{"compound": "GeSi5", "space_group": "P3m1", "method": "GFN1-xTB (tight binding)", "unit cell volume [Å³]": 268.3, "number of atoms in the cell": 12}
{"compound": "Zr4TiSe5", "space_group": "C2/m", "method": "SevenNet-0 (machine-learned potential)", "unit cell volume [Å³]": 427.0, "number of atoms in the cell": 20}
{"compound": "TaWTiN3", "space_group": "P-6", "method": "MACE-MPA-0 (machine-learned potential)", "unit cell volume [Å³]": 63.93, "number of formula units Z": 1, "volume per atom [Å³]": 10.66}
{"compound": "In6PAs5", "space_group": "Cm", "method": "r2SCAN", "unit cell volume [Å³]": 672.4, "number of formula units Z": 2}
{"compound": "KAgRhF6", "space_group": "P312", "method": "r2SCAN", "unit cell volume (Z = 1) [Å³]": 155.9, "volume per atom [Å³]": 17.32}
{"compound": "NaHTe", "space_group": "P21/m", "method": "PBEsol", "unit cell volume [Å³]": 138.4, "number of atoms in the cell": 6}
{"compound": "pyrite-type PbO2", "method": "r2SCAN", "unit cell volume (12 atoms) [Å³]": 154.6}
{"compound": "3R-CuInO2", "method": "PBE", "unit cell volume (hexagonal axes, Z = 3) [Å³]": 170.5, "volume per atom [Å³]": 14.21}